| crystal | symmetry | method | conventional cell volume (Z = 1) [Å³] |
|---|---|---|---|
| trigonal Al2Se3 | #156 | r2SCAN+rVV10 | 114.6 |